First-principles data

## Ba3NiPt5 [#164]
DFT-r2SCAN results
unit cell volume (Z = 2): 373.1 Å³
volume per atom: 20.73 Å³